## Cd4Te3S (Pmn21, No. 31)
r2SCAN+rVV10 results
molar heat capacity at constant volume at 50 K: 97.6 J/(mol K)
molar heat capacity at constant volume at 100 K: 152.8 J/(mol K)
molar heat capacity at constant volume at 200 K: 184.8 J/(mol K)
molar heat capacity at constant volume at 298 K: 192.8 J/(mol K)
molar heat capacity at constant volume at 600 K: 197.6 J/(mol K)
molar heat capacity at constant volume at 1000 K: 199.2 J/(mol K)

## CoPtCu (Pmmn, No. 59)
DFT-r2SCAN results
energy above hull (E_hull): 61 meV per atom
E_coh: 4.85 eV atom⁻¹
N(E_F): 0.63 per eV per atom
bare Sommerfeld coefficient: 4.47 mJ/(mol K²)
density ρ: 13.79 g cm⁻³
ΔE_f with SOC: -0.079 eV atom⁻¹

## BaZn3F9 (P6/mmm, No. 191)
DFT-r2SCAN results
energy above hull (E_hull): 100 meV per atom
E_coh: 3.79 eV atom⁻¹
N(E_F): 0.34 per eV per atom
bare Sommerfeld coefficient: 10.4 mJ/(mol K²)
density ρ: 4.68 g cm⁻³

## AgCuSb2Se4 (C2, No. 5)
r2SCAN+rVV10 results
molar heat capacity at constant volume at 50 K: 98.4 J/(mol K)
molar heat capacity at constant volume at 100 K: 157.6 J/(mol K)
molar heat capacity at constant volume at 200 K: 187.2 J/(mol K)
molar heat capacity at constant volume at 298 K: 193.6 J/(mol K)
molar heat capacity at constant volume at 600 K: 198.4 J/(mol K)
molar heat capacity at constant volume at 1000 K: 199.2 J/(mol K)

## MnIr3 (Pm-3m, No. 221)
DFT-r2SCAN results
energy above hull (E_hull): 29 meV per atom
E_coh: 6.37 eV atom⁻¹
N(E_F): 0.95 per eV per atom
bare Sommerfeld coefficient: 8.96 mJ/(mol K²)
density ρ: 18.83 g cm⁻³
ΔE_f with SOC: -0.235 eV atom⁻¹

## non-crystalline magnesium-copper-silver (70 at.% Mg, 24 at.% Cu and 6 at.% Ag)
DFT-r2SCAN results
remark: a learned potential made the glass
vibrational entropy S_vib at 300 K: 3.97 k_B per atom
phonon zero-point energy: 32.9 meV per atom

## TiIr3 (P63/mmc, No. 194)
PBEsol+DMFT results
electronic heat capacity coefficient: 7.984 mJ/(mol K²)

## Au2CuSi (Imm2, No. 44)
DFT-r2SCAN results
energy above hull (E_hull): 55 meV per atom
E_coh: 3.83 eV atom⁻¹
N(E_F): 0.26 per eV per atom
bare Sommerfeld coefficient: 2.44 mJ/(mol K²)
density ρ: 12.14 g cm⁻³
ΔE_f with SOC: 0.004 eV atom⁻¹

## YCrOTe2 (C2/m, No. 12)
DFT-r2SCAN results
energy above hull (E_hull): 118 meV per atom
E_coh: 4.74 eV atom⁻¹
N(E_F): 0.23 per eV per atom
bare Sommerfeld coefficient: 2.70 mJ/(mol K²)
density ρ: 6.33 g cm⁻³
ΔE_f with SOC: -1.735 eV atom⁻¹

## MnFe6Al5 (Cmmm, No. 65)
DFT-r2SCAN results
energy above hull (E_hull): 108 meV per atom
E_coh: 4.24 eV atom⁻¹
N(E_F): 0.62 per eV per atom
bare Sommerfeld coefficient: 17.5 mJ/(mol K²)
density ρ: 5.77 g cm⁻³

## La2TiGe6 (Fm-3m, No. 225)
DFT-r2SCAN results
energy above hull (E_hull): 136 meV per atom
E_coh: 4.53 eV atom⁻¹
N(E_F): 0.64 per eV per atom
bare Sommerfeld coefficient: 13.59 mJ/(mol K²)
density ρ: 6.75 g cm⁻³

## VAu7 (Fm-3m, No. 225)
DFT-r2SCAN results
energy above hull (E_hull): 83 meV per atom
E_coh: 3.56 eV atom⁻¹
N(E_F): 0.43 per eV per atom
bare Sommerfeld coefficient: 8.16 mJ/(mol K²)
density ρ: 17.1 g cm⁻³
ΔE_f with SOC: 0.006 eV atom⁻¹

## RhIrZnSi (F-43m, No. 216)
DFT-r2SCAN results
energy above hull (E_hull): 77 meV per atom
E_coh: 5.25 eV atom⁻¹
N(E_F): 0.40 per eV per atom
bare Sommerfeld coefficient: 3.80 mJ/(mol K²)
density ρ: 12.46 g cm⁻³
ΔE_f with SOC: -0.559 eV atom⁻¹

## Ba6GaSb2 (P-62m, No. 189)
r2SCAN+rVV10 results
energy above hull (E_hull): 23 meV per atom
E_coh: 3.29 eV atom⁻¹
N(E_F): 0.62 per eV per atom
bare Sommerfeld coefficient: 13.14 mJ/(mol K²)
density ρ: 5.05 g cm⁻³
ΔE_f with SOC: -0.845 eV atom⁻¹

## V2IrC, slab cut parallel to the (11-20) plane, film thickness ~7 Å, plane indexed on the ordered lattice, Co replacing the outermost Ir atoms
PBEsol+DMFT results
electronic heat capacity coefficient: 16.472 mJ/(mol K²)

## MoCoP (P21/m, No. 11)
DFT-r2SCAN results
energy above hull (E_hull): 13 meV per atom
E_coh: 5.12 eV atom⁻¹
N(E_F): 0.39 per eV per atom
bare Sommerfeld coefficient: 2.79 mJ/(mol K²)
density ρ: 8.60 g cm⁻³

## Ni2Se3 (R-3, No. 148)
PBEsol+DMFT results
electronic heat capacity coefficient: 9.210 mJ/(mol K²)

## Zr2PtGe (P21/m, No. 11)
DFT-r2SCAN results
energy above hull (E_hull): 54 meV per atom
E_coh: 6.25 eV atom⁻¹
N(E_F): 0.66 per eV per atom
bare Sommerfeld coefficient: 6.20 mJ/(mol K²)
density ρ: 9.63 g cm⁻³
ΔE_f with SOC: -1.015 eV atom⁻¹

## Hf2PdP2 (P63/mmc, No. 194)
DFT-r2SCAN results
energy above hull (E_hull): 112 meV per atom
E_coh: 5.85 eV atom⁻¹
N(E_F): 0.18 per eV per atom
bare Sommerfeld coefficient: 2.05 mJ/(mol K²)
density ρ: 10.31 g cm⁻³
ΔE_f with SOC: -1.127 eV atom⁻¹

## Mg2CuIn (Amm2)
DFT-r2SCAN results
energy above hull (E_hull): 79 meV per atom
E_coh: 2.48 eV atom⁻¹
N(E_F): 0.30 per eV per atom
bare Sommerfeld coefficient: 2.84 mJ/(mol K²)
density ρ: 4.88 g cm⁻³

## La8Zn7C8Bi (Cm, No. 8)
r2SCAN, harmonic, at constant volume results
isochoric heat capacity at 298 K from r2SCAN harmonic lattice dynamics: 526 J/(mol K)

## CaCrO4 (I41/amd)
DFT-r2SCAN results
molar heat capacity at constant volume at 50 K: 19.2 J/(mol K)
molar heat capacity at constant volume at 100 K: 51.6 J/(mol K)
molar heat capacity at constant volume at 200 K: 89.4 J/(mol K)
molar heat capacity at constant volume at 298 K: 109.2 J/(mol K)
molar heat capacity at constant volume at 600 K: 134.4 J/(mol K)
molar heat capacity at constant volume at 1000 K: 143.4 J/(mol K)

## double perovskite NaLa2IrO6
DFT-r2SCAN results
molar heat capacity at constant volume at 50 K: 40 J/(mol K)
molar heat capacity at constant volume at 100 K: 94 J/(mol K)
molar heat capacity at constant volume at 200 K: 167 J/(mol K)
molar heat capacity at constant volume at 298 K: 202 J/(mol K)
molar heat capacity at constant volume at 600 K: 235 J/(mol K)
molar heat capacity at constant volume at 1000 K: 244 J/(mol K)

## A15 Nb3Al (Pm-3n, No. 223)
PBEsol+DMFT results
electronic heat capacity coefficient: 19.180 mJ/(mol K²)
measured: Sommerfeld coefficient = 43.2 mJ/(mol K²) (A15)

## CoRu2Pd (P4/mmm, No. 123)
PBEsol+DMFT results
electronic heat capacity coefficient: 28.788 mJ/(mol K²)

## La2Cu3AlGe4 (P-4m2, No. 115)
DFT-r2SCAN results
energy above hull (E_hull): 12 meV per atom
E_coh: 4.45 eV atom⁻¹
N(E_F): 0.17 per eV per atom
bare Sommerfeld coefficient: 3.9 mJ/(mol K²)
density ρ: 7.02 g cm⁻³

## Y2Rh5ZnGa2 (P4/mbm)
DFT-r2SCAN results
energy above hull (E_hull): 53 meV per atom
E_coh: 5.02 eV atom⁻¹
N(E_F): 0.44 per eV per atom
bare Sommerfeld coefficient: 10.3 mJ/(mol K²)
density ρ: 9.08 g cm⁻³

## NdPd2O4 (I41/a, No. 88)
DFT-r2SCAN results
energy above hull (E_hull): 0.0 meV per atom
N(E_F): 0.60 per eV per atom
bare Sommerfeld coefficient: 9.87 mJ/(mol K²)
density ρ: 7.96 g cm⁻³

## Co7PdSi16 (Fm-3m, No. 225)
r2SCAN, harmonic results
ratio of the frequencies just above and just below the lowest phonon gap in r2SCAN (1 for a gapless spectrum): 1
E_ZPE (r2SCAN): 53.7 meV per atom
harmonic vibrational entropy at 298 K from r2SCAN: 494 J/(mol K)

## LiCa2RuO6 (P21/c, No. 14)
DFT-r2SCAN results
energy above hull (E_hull): 43 meV per atom
E_coh: 4.97 eV atom⁻¹
N(E_F): 0.39 per eV per atom
bare Sommerfeld coefficient: 9.1 mJ/(mol K²)
density ρ: 4.21 g cm⁻³

## Li2IrPdN (P4/mmm, No. 123)
DFT-r2SCAN results
energy above hull (E_hull): 20 meV per atom
E_coh: 4.19 eV atom⁻¹
N(E_F): 0.26 per eV per atom
bare Sommerfeld coefficient: 3.05 mJ/(mol K²)
density ρ: 9.02 g cm⁻³
ΔE_f with SOC: -0.354 eV atom⁻¹

## KMnZrSe3 (Cmcm, No. 63)
r2SCAN+rVV10 results
energy above hull (E_hull): 18 meV per atom
E_coh: 4.46 eV atom⁻¹
N(E_F): 0.28 per eV per atom
bare Sommerfeld coefficient: 3.96 mJ/(mol K²)
density ρ: 4.73 g cm⁻³